Simulation summary

We ran r²SCAN on trigonal AlF6LiZn (P-31c, trigonal) and found that its unit cell volume is 179.3 Å³ and its number of atoms in the cell is 18.

We ran r²SCAN on cubic N4Ta2Zn (Fd-3m, cubic) and found that its volume of the conventional unit cell (56 atoms) is 664.7 Å³.

When rock-salt InN (Fm-3m, cubic) is calculated with r²SCAN, the unit cell volume is 101.4 Å³ and the number of atoms in the cell is 8.

We ran r²SCAN on tetragonal Al4CdP4Se (I-4, tetragonal) and found that its unit cell volume (20 atoms) is 438.4 Å³.

We ran RPBE on tetragonal P2S8Zn3 (P-4n2, tetragonal) and found that its volume of the conventional unit cell (26 atoms) is 610.5 Å³ and its volume per atom is 23.48 Å³.

We ran r²SCAN on tetragonal CaGeRh (P4/nmm, tetragonal) and found that its conventional cell volume is 121.1 Å³ and its number of atoms in the cell is 6.

We ran r2SCAN+rVV10 on ZnGaON (Pmn21) and found that its unit-cell volume is 91.92 Å³, its number of formula units Z is 2 and its volume per atom is 11.49 Å³.

When trigonal LiNaSe2Sr (P3m1, trigonal) is calculated with HSE06, the unit cell volume (Z = 1) is 128.9 Å³.

We ran PBE on tetragonal Hg3SSe2 (I-4m2, tetragonal) and found that its unit cell volume is 356.6 Å³ and its number of atoms in the cell is 12.

When Ac5Ge8 (Ama2) is calculated with HSE06, the unit cell volume (Z = 4) is 1444 Å³.

We ran PET-OMAD-S (machine-learned potential) on Hf3ZrN4 (P-6m2) and found that its cell volume V is 91.50 Å³, its number of formula units Z is 1 and its volume per atom is 11.44 Å³.

When monoclinic Bi2In2S3Te3 (Pm, monoclinic) is calculated with rev-vdW-DF2, the volume of the conventional unit cell is 288.8 Å³ and the number of atoms in the cell is 10.